At the r²SCAN+rVV10 level, Tl3NpTe4 (Cmmm) shows a net magnetic moment of 0.00 μB/formula unit.